Simulation summary

Within HSE06, Cs2TeBr4I2 in I4/mmm is found to have a density ρ of 4.205 g/cm3, an avg. NN distance rNN of 3.060 Å, a unit-cell parameter a of 8.199 Å, a cell length c of 11.36 Å and a mean Cs-site bond distance (CN = 8) of 4.062 Å.

MoScBaKO6 in P42/mmc was studied in r2SCAN, where its density ρ equals 5.18 g/cm3, its E_hull (compound itself excluded from the hull) equals 38 meV atom⁻¹ and its atomisation energy per atom equals 5.83 eV/atom.

full-Heusler GaNbFe2 in Fm-3m was studied in r2SCAN+rVV10, where its density ρ equals 8.51 g/cm3, its atomisation energy per atom equals 5.07 eV/atom and its total density of states (TDOS) at EF equals 0.395 per eV per atom.

Within r2SCAN+U, W2KCs3O8 in P-3m1 is found to have a density ρ of 5.03 g/cm3.